Simulation summary

When BaCaPd4In2 [P-6m2, #187] is calculated with r2SCAN meta-GGA, the EFG tensor eigenvalue V_zz for Ba is -15.2 ×10²¹ V/m², the Ba quadrupolar asymmetry parameter η_Q is 0.00, the abs(C_Q) for Ba is 86.8 MHz, the position of the highest-frequency peak in the barium NQR spectrum is 43.4 MHz, the EFG tensor eigenvalue V_zz for Ca is -2.40 ×10²¹ V/m² and the Ca quadrupolar asymmetry parameter η_Q is 0.00.
When YOF (yttrium oxyfluoride) [Fddd, #70] is calculated with r2SCAN meta-GGA, the EFG tensor eigenvalue V_zz for Y is 12.0 ×10²¹ V/m², the Y quadrupolar asymmetry parameter η_Q is 0.53, the EFG tensor eigenvalue V_zz for O is -0.61 ×10²¹ V/m², the O quadrupolar asymmetry parameter η_Q is 0.45, the abs(C_Q) for O is 0.381 MHz and the position of the highest-frequency peak in the oxygen NQR spectrum is 0.110 MHz.
When VMoRh6 [P4/mmm, #123] is calculated with r2SCAN meta-GGA, the EFG tensor eigenvalue V_zz for V is -0.12 ×10²¹ V/m², the V quadrupolar asymmetry parameter η_Q is 0.00, the abs(C_Q) for V is 0.149 MHz, the position of the highest-frequency peak in the vanadium NQR spectrum is 0.032 MHz, the EFG tensor eigenvalue V_zz for Mo is -0.06 ×10²¹ V/m² and the Mo quadrupolar asymmetry parameter η_Q is 0.00.
We ran r2SCAN meta-GGA on Cu3PS4 (copper thiophosphate) [P-43m, #215] and found that its EFG tensor eigenvalue V_zz for Cu is 5.87 ×10²¹ V/m², its Cu quadrupolar asymmetry parameter η_Q is 0.00, its abs(C_Q) for Cu is 31.2 MHz, its position of the highest-frequency peak in the copper NQR spectrum is 15.6 MHz, its EFG tensor eigenvalue V_zz for P is 0.00 ×10²¹ V/m² and its EFG tensor eigenvalue V_zz for S is 18.7 ×10²¹ V/m².
When KCmTe4 [P4/nbm, #125] is calculated with r²SCAN+rVV10, the EFG tensor eigenvalue V_zz for K is -0.35 ×10²¹ V/m², the K quadrupolar asymmetry parameter η_Q is 0.02, the abs(C_Q) for K is 0.514 MHz, the position of the highest-frequency peak in the potassium NQR spectrum is 0.257 MHz, the EFG tensor eigenvalue V_zz for Te is 71.9 ×10²¹ V/m² and the Te quadrupolar asymmetry parameter η_Q is 0.20.
When ScTe (scandium monotelluride) [P6_3/mmc, #194] is calculated with r2SCAN meta-GGA, the EFG tensor eigenvalue V_zz for Sc is -1.03 ×10²¹ V/m², the Sc quadrupolar asymmetry parameter η_Q is 0.00, the abs(C_Q) for Sc is 5.49 MHz and the position of the highest-frequency peak in the scandium NQR spectrum is 1.18 MHz.
When Ca7SnGe2N2 [Cmmm] is calculated with r2SCAN meta-GGA, the EFG tensor eigenvalue V_zz for N is 0.62 ×10²¹ V/m², the N quadrupolar asymmetry parameter η_Q is 0.12, the abs(C_Q) for N is 0.304 MHz and the position of the highest-frequency peak in the nitrogen NQR spectrum is 0.237 MHz.
When CrFe2Rh2 [C2/c, #15] is calculated with r2SCAN meta-GGA, the EFG tensor eigenvalue V_zz for Rh is 4.11 ×10²¹ V/m² and the Rh quadrupolar asymmetry parameter η_Q is 0.94.
We ran r²SCAN+rVV10 on Y6SnTe3Se2 [C2/m] and found that its EFG tensor eigenvalue V_zz for Se is 0.76 ×10²¹ V/m² and its Se quadrupolar asymmetry parameter η_Q is 0.26.
We ran r2SCAN meta-GGA on Mg8Ir2Sn [Immm, #71] and found that its EFG tensor eigenvalue V_zz for Sn is 8.65 ×10²¹ V/m² and its Sn quadrupolar asymmetry parameter η_Q is 0.67.
When Sc2MoMn3 [C2/m, #12] is calculated with r2SCAN meta-GGA, the EFG tensor eigenvalue V_zz for Sc is 1.34 ×10²¹ V/m², the Sc quadrupolar asymmetry parameter η_Q is 0.47, the abs(C_Q) for Sc is 7.13 MHz, the position of the highest-frequency peak in the scandium NQR spectrum is 1.49 MHz, the EFG tensor eigenvalue V_zz for Mo is -5.59 ×10²¹ V/m² and the Mo quadrupolar asymmetry parameter η_Q is 0.67.
We ran r2SCAN meta-GGA on Ca6Ag2Sn7 [C2/m, #12] and found that its EFG tensor eigenvalue V_zz for Ag is -5.50 ×10²¹ V/m² and its Ag quadrupolar asymmetry parameter η_Q is 0.31.
We ran r2SCAN meta-GGA on LaRh3GeB [Cmcm, #63] and found that its EFG tensor eigenvalue V_zz for La is 3.53 ×10²¹ V/m², its La quadrupolar asymmetry parameter η_Q is 0.14, its abs(C_Q) for La is 17.6 MHz, its position of the highest-frequency peak in the lanthanum NQR spectrum is 3.76 MHz, its EFG tensor eigenvalue V_zz for Ge is -11.0 ×10²¹ V/m² and its Ge quadrupolar asymmetry parameter η_Q is 0.13.
We ran r²SCAN+rVV10 on Sr2GeSb2 [P2_1/c, #14] and found that its EFG tensor eigenvalue V_zz for Ge is 9.43 ×10²¹ V/m², its Ge quadrupolar asymmetry parameter η_Q is 0.67, its abs(C_Q) for Ge is 44.7 MHz and its position of the highest-frequency peak in the germanium NQR spectrum is 7.17 MHz.
We ran r²SCAN+rVV10 on Cs2EuI2Cl2 [I4/mmm, #139] and found that its EFG tensor eigenvalue V_zz for Cs is 0.177 ×10²¹ V/m², its Cs quadrupolar asymmetry parameter η_Q is 0.00, its abs(C_Q) for Cs is 0.015 MHz, its position of the highest-frequency peak in the cesium NQR spectrum is 0.003 MHz, its EFG tensor eigenvalue V_zz for Eu is 5.68 ×10²¹ V/m² and its Eu quadrupolar asymmetry parameter η_Q is 0.00.
We ran r2SCAN meta-GGA on MgZr3N [C2/m, #12] and found that its EFG tensor eigenvalue V_zz for Mg is 1.25 ×10²¹ V/m², its Mg quadrupolar asymmetry parameter η_Q is 0.68, its abs(C_Q) for Mg is 6.01 MHz, its position of the highest-frequency peak in the magnesium NQR spectrum is 1.68 MHz, its EFG tensor eigenvalue V_zz for N is 1.59 ×10²¹ V/m² and its N quadrupolar asymmetry parameter η_Q is 0.96.